Computed values

compound, symmetry, method, result
orthorhombic Au6Cu5As, #71, DFT-r2SCAN, interband contribution to ε2 at 0.5 eV 107; interband contribution to ε2 at 0.75 eV 89; interband contribution to ε2 at 1 eV 58; interband contribution to ε2 at 1.25 eV 35; interband contribution to ε2 at 1.5 eV 25; interband contribution to ε2 at 2 eV 16
tetragonal Zn2RhMgBa, #123, DFT-r2SCAN, interband contribution to ε2 at 0.5 eV 11; interband contribution to ε2 at 0.75 eV 8.4; interband contribution to ε2 at 1 eV 5.7; interband contribution to ε2 at 1.25 eV 4.2; interband contribution to ε2 at 1.5 eV 5.1; interband contribution to ε2 at 2 eV 11
tetragonal Sn2Pd2La, #129, DFT-r2SCAN, interband contribution to ε2 at 0.5 eV 61; interband contribution to ε2 at 0.75 eV 34; interband contribution to ε2 at 1 eV 21; interband contribution to ε2 at 1.25 eV 19; interband contribution to ε2 at 1.5 eV 16; interband contribution to ε2 at 2 eV 13
orthorhombic Rh2Ca3Ge7, #65, DFT-r2SCAN, interband contribution to ε2 at 3 eV 12; interband contribution to ε2 at 5 eV 7.7